Q: What does r²SCAN+U give for TlCu3Co4O12 in Im-3?
A: The minimum copper–oxygen bond distance d_min is 1.85 Å, the minimum cobalt–oxygen bond distance d_min is 1.90 Å and the minimum thallium–oxygen bond distance d_min is 2.51 Å.

Q: What does r²SCAN+SOC give for the IrRhAl2(110) surface in Fm-3m (10.5 Å slab)?
A: The work function is 5.04 eV.

Q: What does HSE06 hybrid DFT give for YbNiIn2 in Cmcm?
A: The calculated Eg is 0.00 eV.

Task: estimate the r²SCAN with HSE06 band edges result for an O vacancy in Al2Ge2O7 in C2/c (Wyck. 4e, frac. coords [0, 0.67, 0.25]).
Answer: (2+/0) defect level above the top of the valence band 2.25 eV, (2+/0) defect level below the bottom of the conduction band 3.37 eV, (0/-) defect level above the top of the valence band 5.09 eV and (0/-) defect level below the bottom of the conduction band 0.53 eV